First-principles data

| crystal | space group | theory | result |
|---|---|---|---|
| Ag$_5$Mg$_7$La$_6$ | P$\bar{6}$2m | r²SCAN | cell volume (Z = 1) 482.0 Å³ |
| LiNa$_2$P$_7$ | P$\bar{1}$ | r²SCAN | unit cell volume (20 atoms) 467.6 Å³ |
| ZrMn$_2$O$_6$ | C2/m | r²SCAN+U | cell volume 195.8 Å³; number of atoms in the cell 18 |
| La2NiHfO6 | P21/c | r²SCAN+U+rVV10 | cell volume V 258.8 Å³; number of formula units Z 2 |
| GaIr$_4$Ca$_2$Si$_3$ | P$\bar{4}$m2 | AM05 | unit cell volume (10 atoms) 167.5 Å³ |
| Pb$_4$Sr$_4$S$_4$TeSe$_3$ | R3m | MACE-MPA-0 (machine-learned potential) | conventional cell volume (hexagonal axes) 1440 Å³; number of formula units Z 3 |
| AuCu$_3$ | Fm$\bar{3}$m | GGA-PBEsol | unit cell volume (Z = 4) 206.3 Å³; volume per atom 12.89 Å³ |
| NiO | I4/m | BEEF-vdW | cell volume V 178.1 Å³; number of formula units Z 8; volume per atom 11.13 Å³ |
| Cd$_3$MgGe$_2$ | Pn$\bar{3}$m | GGA-PBEsol | cell volume V 266.2 Å³; number of formula units Z 2 |
| TiTaGe2Si2 | C2 | r²SCAN | unit cell volume (12 atoms) 180.9 Å³ |
| CrMoWV | F$\bar{4}$3m | r²SCAN | volume of the conventional unit cell (16 atoms) 227.7 Å³ |
| Nb3Au | Pm-3n | HSEsol | unit-cell volume (8 atoms) 138.1 Å³ |
| O1-TiLiS$_2$ | - | GGA-PBE | cell volume V 64.12 Å³; number of formula units Z 1 |
| MgAg2GeTe4 | Fmm2 | HSE | unit cell volume (Z = 4) 1026 Å³ |
| Pt$_3$Ti$_2$ZrSi$_3$ | P3m1 | r²SCAN | cell volume V 158.1 Å³; number of atoms in the cell 9 |
| NiPtCo | P3m1 | PET-OMat-S (machine-learned potential) | cell volume 38.29 Å³; number of formula units Z 1; volume per atom 12.76 Å³ |